Cu2FeSbO6 (P1)
functional: r2SCAN+U
Cu spin moment magnitude (with SOC): 0.69 Bohr magnetons
Fe spin moment magnitude (with SOC): 3.95 Bohr magnetons

Rb2SrNpO4 (P2/m)
functional: r2SCAN+U
Np spin moment magnitude (with SOC): 2.45 Bohr magnetons
net spin moment with SOC: 2.87 μB per formula unit

Eu2H2IBr (P4mm)
functional: r2SCAN+rVV10
Eu spin moment magnitude (with SOC): 6.68 Bohr magnetons
net spin moment with SOC: 13.96 μB per formula unit

NpHBr2 (P63/mmc)
functional: r2SCAN+rVV10
Np spin moment magnitude (with SOC): 3.17 Bohr magnetons

PuBrF (P4/nmm)
functional: r2SCAN+U
Pu spin moment magnitude (with SOC): 5.10 Bohr magnetons

CrPd3Au (C2/c)
functional: r²SCAN
Cr spin moment magnitude (with SOC): 3.46 Bohr magnetons

RbYbCoO3 (Cmcm)
functional: r2SCAN+U
Yb spin moment magnitude (with SOC): 0.81 Bohr magnetons
Co spin moment magnitude (with SOC): 2.38 Bohr magnetons

Fe2PtGe (P4/mmm)
functional: r²SCAN
Fe spin moment magnitude (with SOC): 2.97 Bohr magnetons
net spin moment with SOC: 5.76 μB per formula unit

K4TlNp3O12 (Im-3m)
functional: r²SCAN
Tl spin moment magnitude (with SOC): 0.15 Bohr magnetons
Np spin moment magnitude (with SOC): 0.98 Bohr magnetons

Rb2BaNpTe4 (P2/m)
functional: r2SCAN+rVV10
Np spin moment magnitude (with SOC): 3.13 Bohr magnetons

TlMnO3 (C2/c)
functional: r2SCAN+U
Mn spin moment magnitude (with SOC): 3.35 Bohr magnetons

SrScAu (P4/nmm)
functional: r²SCAN
Sc spin moment magnitude (with SOC): 0.11 Bohr magnetons
net spin moment with SOC: 0.37 μB per formula unit

CeAmCl6 (P-6)
functional: r2SCAN+U
Ce spin moment magnitude (with SOC): 0.97 Bohr magnetons
Am spin moment magnitude (with SOC): 5.66 Bohr magnetons
net spin moment with SOC: 6.82 μB per formula unit

CsNpSe2F (P21/m)
functional: r2SCAN+rVV10
Np spin moment magnitude (with SOC): 2.42 Bohr magnetons

U2Pu3O10 (C2/m)
functional: r2SCAN+U
U spin moment magnitude (with SOC): 1.46 Bohr magnetons
Pu spin moment magnitude (with SOC): 3.61 Bohr magnetons
net spin moment with SOC: 15.32 μB per formula unit

NpAl4 (Imma)
functional: r²SCAN
Np spin moment magnitude (with SOC): 3.44 Bohr magnetons

PbFeIO6 (P312)
functional: r²SCAN
Fe spin moment magnitude (with SOC): 3.91 Bohr magnetons

NaMgNiAtO6 (P312)
functional: r2SCAN+U
Ni spin moment magnitude (with SOC): 1.70 Bohr magnetons

RbTl2UI8 (P-1)
functional: r2SCAN+U
U spin moment magnitude (with SOC): 1.45 Bohr magnetons

WFeB4 (P-6m2)
functional: r²SCAN
Fe spin moment magnitude (with SOC): 1.55 Bohr magnetons

Fr2RbCoF6 (Immm)
functional: r2SCAN+U
Co spin moment magnitude (with SOC): 3.16 Bohr magnetons

KMnIrP2 (I-4m2)
functional: r²SCAN
Mn spin moment magnitude (with SOC): 2.61 Bohr magnetons
Ir spin moment magnitude (with SOC): 0.27 Bohr magnetons
net spin moment with SOC: 1.96 μB per formula unit

SrCuHg2F8 (P-1)
functional: r2SCAN+U
Cu spin moment magnitude (with SOC): 0.78 Bohr magnetons
net spin moment with SOC: 1.00 μB per formula unit

MoCr2Pt9 (P4/mmm)
functional: r²SCAN
Mo spin moment magnitude (with SOC): 0.76 Bohr magnetons
Cr spin moment magnitude (with SOC): 3.23 Bohr magnetons
net spin moment with SOC: 7.46 μB per formula unit